1. Al(OH)2I·2H2O [C2/c]: r²SCAN+rVV10 phonon entropy Sph(50 K) 25 J/(mol K), phonon entropy Sph(100 K) 59 J/(mol K), phonon entropy Sph(200 K) 125 J/(mol K), phonon entropy Sph(298 K) 182 J/(mol K), phonon entropy Sph(600 K) 318 J/(mol K), phonon entropy Sph(1000 K) 434 J/(mol K)
2. Al3Au2Sr [C2/m]: r²SCAN distance to the convex hull 25 meV/atom, cohesion energy 3.84 eV/atom, D(EF) 0.37 per eV per atom, Sommerfeld parameter γ from the bare DOS at EF 5.22 mJ/(mol K²), mass per unit volume 7.65 g cm⁻³, E_form (SOC) -0.635 eV/atom
3. Co6FeMn [I4/mmm]: PBEsol+DMFT Sommerfeld coefficient γ 82.80 mJ/(mol K²)
4. Ge24Sb28Te23Se25 glass (at.%): r²SCAN+rVV10 (remark: a learned potential made the glass) vibrational entropy at 300 K 5.42 k_B per atom, zero-point energy (ZPE) 21.7 meV/atom